Calculated properties

r²SCAN with HSE06 band edges gives Al on Te's site in TeO2 (space group Fdd2) (in the growth that favours it most) (remark: further charges may be stable) a formation energy in the -1 charge state with the Fermi level at the valence band maximum of 3.33 eV, a formation energy in the -2 charge state with the Fermi level at the valence band maximum of 7.23 eV and a formation energy in the -3 charge state with the Fermi level at the valence band maximum of 10.19 eV.

r²SCAN with HSE06 band edges gives Sm_La in monoclinic Ba2LaBiO6 (space group C2/m) (at the chemical potential limit most favorable to the defect) (remark: further charges may be stable) a formation energy in the 0 charge state with the Fermi level at the valence band maximum of 0.10 eV.

r²SCAN with HSE06 band edges predicts that Ga_i in rhombohedral Sc3GaO6 (space group R-3) (at the chemical potential limit most favorable to the defect) (remark: further charges may be stable) has a formation energy in the +3 charge state with the Fermi level at the valence band maximum of -6.33 eV, a formation energy in the +2 charge state with the Fermi level at the valence band maximum of -2.06 eV and a formation energy in the +1 charge state with the Fermi level at the valence band maximum of 1.21 eV.

r²SCAN with HSE06 band edges predicts that O on Bi's site in Y3BiO3 (space group C2/m) (in the growth that favours it most) has a formation energy in the +1 charge state with the Fermi level at the valence band maximum of 0.96 eV, a formation energy in the 0 charge state with the Fermi level at the valence band maximum of 1.11 eV and a formation energy in the -1 charge state with the Fermi level at the valence band maximum of 1.51 eV.

r²SCAN with HSE06 band edges predicts that Mg_Cu in tetragonal Cu2ZnSnSe4 (space group I-42m) (at the chemical potential limit most favorable to the defect) has a formation energy in the +1 charge state with the Fermi level at the valence band maximum of 0.04 eV and a formation energy in the 0 charge state with the Fermi level at the valence band maximum of 0.64 eV.

r²SCAN with HSE06 band edges predicts that V_Zn in rhombohedral RbZn2(BO3)Cl2 (space group R32) (at the chemical potential limit most favorable to the defect) has a formation energy in the +2 charge state with the Fermi level at the valence band maximum of 3.53 eV, a formation energy in the 0 charge state with the Fermi level at the valence band maximum of 4.06 eV, a formation energy in the -1 charge state with the Fermi level at the valence band maximum of 5.55 eV and a formation energy in the -2 charge state with the Fermi level at the valence band maximum of 8.31 eV.

r²SCAN with HSE06 band edges gives N_Sb in half-Heusler TaRuSb (at the chemical potential limit most favorable to the defect) (remark: further charges may be stable) a formation energy in the +4 charge state with the Fermi level at the valence band maximum of 5.96 eV, a formation energy in the +3 charge state with the Fermi level at the valence band maximum of 6.33 eV, a formation energy in the +2 charge state with the Fermi level at the valence band maximum of 6.42 eV, a formation energy in the +1 charge state with the Fermi level at the valence band maximum of 6.59 eV, a formation energy in the 0 charge state with the Fermi level at the valence band maximum of 6.89 eV and a formation energy in the -1 charge state with the Fermi level at the valence band maximum of 7.21 eV.

r²SCAN with HSE06 band edges gives Cl on O's site in As2O5 (space group P41212) (site 8b at 0.16 0.26 0.77, in equilibrium with the phases into which the crystal would decompose) a formation energy in the +1 charge state with the Fermi level at the valence band maximum of 0.10 eV and a formation energy in the -1 charge state with the Fermi level at the valence band maximum of 6.43 eV.

r²SCAN+rVV10 with HSE06 band edges predicts that Li_Cd in cubic ordered Mg0.25Cd0.75Se (space group P-43m) (at the chemical potential limit most favorable to the defect) (remark: further charges may be stable) has a formation energy in the +1 charge state with the Fermi level at the valence band maximum of 1.21 eV, a formation energy in the 0 charge state with the Fermi level at the valence band maximum of 1.10 eV and a formation energy in the -1 charge state with the Fermi level at the valence band maximum of 1.45 eV.

r²SCAN+rVV10 with HSE06 band edges gives C_P in monoclinic ordered CdSnAs0.5P1.5 (space group C2) (2b site (0, 0.75, 0.5), under growth conditions most favorable to the defect) a formation energy in the 0 charge state with the Fermi level at the valence band maximum of 3.11 eV and a formation energy in the -1 charge state with the Fermi level at the valence band maximum of 3.13 eV.

r²SCAN with HSE06 band edges gives V_Cs in trigonal CsNO2 (space group P3_121) (in equilibrium with the competing phases the host would decompose into) (remark: further charges may be stable) a formation energy in the 0 charge state with the Fermi level at the valence band maximum of 2.33 eV and a formation energy in the -1 charge state with the Fermi level at the valence band maximum of 4.27 eV.

r²SCAN with HSE06 band edges gives Ga_Sr in monoclinic SrGa2O4 (space group P2_1/c) (site 4e, (x, y, z) = (0.22, 0.61, 0.23), μ limit with the lowest defect E_form) a formation energy in the 0 charge state with the Fermi level at the valence band maximum of 2.27 eV and a formation energy in the -1 charge state with the Fermi level at the valence band maximum of 5.42 eV.

r²SCAN with HSE06 band edges gives S_i in cubic ordered Cd0.75Zn0.25S (space group P-43m) (at the chemical potential limit most favorable to the defect) a formation energy in the +4 charge state with the Fermi level at the valence band maximum of 1.88 eV, a formation energy in the +3 charge state with the Fermi level at the valence band maximum of 1.23 eV, a formation energy in the +2 charge state with the Fermi level at the valence band maximum of 0.92 eV, a formation energy in the +1 charge state with the Fermi level at the valence band maximum of 0.96 eV, a formation energy in the 0 charge state with the Fermi level at the valence band maximum of 1.57 eV and a formation energy in the -1 charge state with the Fermi level at the valence band maximum of 4.36 eV.

r²SCAN with HSE06 band edges gives H_i in orthorhombic LaRhO3 (space group Pnma) (at the chemical potential limit most favorable to the defect) a formation energy in the +1 charge state with the Fermi level at the valence band maximum of 0.20 eV, a formation energy in the 0 charge state with the Fermi level at the valence band maximum of 1.96 eV and a formation energy in the -1 charge state with the Fermi level at the valence band maximum of 3.99 eV.

r²SCAN with HSE06 band edges predicts that V_Al in monoclinic GaAl2N3 (space group Cc) (Wyck. 4a, frac. coords. 0 0.25 0.5, most defect-favoring growth limit) has a formation energy in the +2 charge state with the Fermi level at the valence band maximum of 5.72 eV, a formation energy in the -2 charge state with the Fermi level at the valence band maximum of 11.99 eV and a formation energy in the -3 charge state with the Fermi level at the valence band maximum of 15.38 eV.

r²SCAN+rVV10 with HSE06 band edges gives Cl_O in orthorhombic V2O5 (space group Cmcm) (8f site at (0, 0.04, 0.12), in equilibrium with the host's decomposition products) a formation energy in the +1 charge state with the Fermi level at the valence band maximum of -0.45 eV, a formation energy in the 0 charge state with the Fermi level at the valence band maximum of 2.26 eV and a formation energy in the -1 charge state with the Fermi level at the valence band maximum of 6.89 eV.

r²SCAN with HSE06 band edges gives Tb on Ca's site in Ca2AgBiS4 (space group Fmm2) (in the growth that favours it most) a formation energy in the +1 charge state with the Fermi level at the valence band maximum of -0.49 eV and a formation energy in the 0 charge state with the Fermi level at the valence band maximum of 0.82 eV.

r²SCAN with HSE06 band edges predicts that Mg on C's site in C (space group Fd-3m) (in the growth that favours it most) has a formation energy in the 0 charge state with the Fermi level at the valence band maximum of 11.28 eV, a formation energy in the -1 charge state with the Fermi level at the valence band maximum of 13.54 eV and a formation energy in the -2 charge state with the Fermi level at the valence band maximum of 16.68 eV.

r²SCAN with HSE06 band edges gives P_Si in monoclinic ordered TiPtSn0.5Si0.5 (space group Pm) (1b site (0.12, 0.5, 0.88), under growth conditions most favorable to the defect) (remark: further charges may be stable) a formation energy in the +1 charge state with the Fermi level at the valence band maximum of -0.17 eV and a formation energy in the 0 charge state with the Fermi level at the valence band maximum of 1.25 eV.

r²SCAN with HSE06 band edges predicts that interstitial Pd in MgO (space group Fm-3m) (in the growth that favours it most) has a formation energy in the +4 charge state with the Fermi level at the valence band maximum of 4.89 eV, a formation energy in the +3 charge state with the Fermi level at the valence band maximum of 3.95 eV, a formation energy in the +2 charge state with the Fermi level at the valence band maximum of 4.44 eV, a formation energy in the +1 charge state with the Fermi level at the valence band maximum of 6.61 eV, a formation energy in the 0 charge state with the Fermi level at the valence band maximum of 9.73 eV and a formation energy in the -1 charge state with the Fermi level at the valence band maximum of 16.85 eV.

r²SCAN with HSE06 band edges gives Al_i in orthorhombic Ba3Al2F12 (space group Pnnm) (at the chemical potential limit most favorable to the defect) a formation energy in the +3 charge state with the Fermi level at the valence band maximum of -12.82 eV, a formation energy in the +2 charge state with the Fermi level at the valence band maximum of -7.70 eV, a formation energy in the +1 charge state with the Fermi level at the valence band maximum of -1.81 eV, a formation energy in the 0 charge state with the Fermi level at the valence band maximum of 5.82 eV, a formation energy in the -1 charge state with the Fermi level at the valence band maximum of 13.57 eV and a formation energy in the -2 charge state with the Fermi level at the valence band maximum of 21.70 eV.

r²SCAN with HSE06 band edges gives Pr_Sr in double perovskite Sr2InTaO6 (at the chemical potential limit most favorable to the defect) a formation energy in the +1 charge state with the Fermi level at the valence band maximum of -3.44 eV, a formation energy in the 0 charge state with the Fermi level at the valence band maximum of 1.64 eV and a formation energy in the -1 charge state with the Fermi level at the valence band maximum of 7.03 eV.

r²SCAN with HSE06 band edges predicts that N on O's site in CaV2O6 (space group C2/m) (site 4i at 0.25 0 0.4, in the growth that favours it most) (remark: further charges may be stable) has a formation energy in the +3 charge state with the Fermi level at the valence band maximum of 0.24 eV, a formation energy in the +2 charge state with the Fermi level at the valence band maximum of 1.39 eV, a formation energy in the +1 charge state with the Fermi level at the valence band maximum of 2.77 eV, a formation energy in the 0 charge state with the Fermi level at the valence band maximum of 4.03 eV and a formation energy in the -1 charge state with the Fermi level at the valence band maximum of 6.32 eV.

r²SCAN with HSE06 band edges gives N on O's site in KBePO4 (space group Pna21) (site 4a at 0.25 0.04 0.23, in the growth that favours it most) a formation energy in the +3 charge state with the Fermi level at the valence band maximum of 1.79 eV, a formation energy in the +2 charge state with the Fermi level at the valence band maximum of 0.86 eV, a formation energy in the +1 charge state with the Fermi level at the valence band maximum of 1.32 eV, a formation energy in the 0 charge state with the Fermi level at the valence band maximum of 2.35 eV and a formation energy in the -1 charge state with the Fermi level at the valence band maximum of 5.52 eV.